BeSnTe2 (P3m1) was studied in r²SCAN+rVV10, where its density ρ equals 5.61 g/cm^3, its energy relative to competing phases equals 123 meV per atom and its E$_{coh}$ per atom equals 3.34 eV per atom.
Within r2SCAN, orthorhombic SrInSbO$_{5}$ (Fddd) (ISPIN = 1) is found to have a density ρ of 6.24 g/cm^3 and an E$_{coh}$ per atom of 4.78 eV per atom.
Experimentally, Co9S8 (Fm-3m) has a density of 5.22 g/cm³ (cobalt pentlandite, natural mineral, some Fe and Ni replacing Co) and a cohesive energy of 4.23 eV per atom. cobalt pentlandite (Co$_{9}$S$_{8}$) was studied in r2SCAN, where its density ρ equals 5.68 g/cm^3, its energy relative to competing phases equals 50 meV per atom, its E$_{coh}$ per atom equals 4.32 eV per atom and its DOS at the Fermi level equals 0.30 per eV per atom.
Within r²SCAN+rVV10, Y3Hf3N7 (Cmcm) is found to have a density ρ of 8.76 g/cm^3 and an E$_{coh}$ per atom of 7.13 eV per atom.
Ba2CuInS4 (P21/m) was studied in r2SCAN, where its density ρ equals 4.61 g/cm^3, its energy relative to competing phases equals 35 meV per atom and its E$_{coh}$ per atom equals 4.29 eV per atom.
Within r²SCAN+rVV10, Al$_{0.58}$Ti$_{0.42}$O$_{1.71}$ glass (remark: a learned potential made the glass) is found to have a density ρ of 3.52 g/cm^3.
When FeSbS (P21/c) is measured, the density is 6.72 g/cm³ (gudmundite, measured on natural mineral). Within rev-vdW-DF2, monoclinic FeSbS (P2$_{1}$/c) is found to have a density ρ of 7.03 g/cm^3 and an energy relative to competing phases of -67 meV per atom.
Within r2SCAN, Hf3ZrO (Cm) is found to have a density ρ of 11.49 g/cm^3, an energy relative to competing phases of 59 meV per atom, an E$_{coh}$ per atom of 6.67 eV per atom and a DOS at the Fermi level of 0.53 per eV per atom.
hexagonal Rb$_{2}$ThAu$_{6}$ (P$\bar{6}$2m) was studied in r²SCAN+rVV10, where its density ρ equals 9.96 g/cm^3, its energy relative to competing phases equals 378 meV per atom and its E$_{coh}$ per atom equals 3.53 eV per atom.
Within r2SCAN, ZrNbO4 (C2/m) is found to have a density ρ of 5.77 g/cm^3 and an E$_{coh}$ per atom of 7.07 eV per atom.
hexagonal Y$_{3}$FeAl$_{3}$Si$_{2}$ (P$\bar{6}$2m) was studied in r2SCAN, where its density ρ equals 4.44 g/cm^3.
Ti5TaN6 (C2/m) was studied in r2SCAN, where its density ρ equals 7.20 g/cm^3, its energy relative to competing phases equals 39 meV per atom, its E$_{coh}$ per atom equals 6.82 eV per atom and its DOS at the Fermi level equals 0.43 per eV per atom.
SiAlO$_{x}$N$_{y}$ glass (Si:Al = 58:42, O:N = 53:47) was studied in r²SCAN+rVV10 (remark: a learned potential made the glass), where its density ρ equals 2.94 g/cm^3.
Within r2SCAN, monoclinic Ag$_{3}$In$_{5}$ (Cm) is found to have a density ρ of 8.343 g/cm^3, an average nearest-neighbour interatomic distance of 2.895 angstrom, an a-axis lattice constant of 18.51 angstrom, a b-axis lattice constant of 3.298 angstrom, a c-axis lattice parameter of 5.882 angstrom and a conventional unit cell angle β of 95.70 deg.
triclinic ScTa$_{6}$Ge (P$\bar{1}$) was studied in r2SCAN, where its density ρ equals 13.54 g/cm^3, its energy relative to competing phases equals 39 meV per atom, its E$_{coh}$ per atom equals 7.17 eV per atom and its DOS at the Fermi level equals 1.00 per eV per atom.
monoclinic FeTi$_{2}$O$_{2}$(PO$_{4}$)$_{2}$ (P2$_{1}$/c) was studied in r²SCAN+U, where its density ρ equals 3.54 g/cm^3 and its energy relative to competing phases equals -7 meV per atom.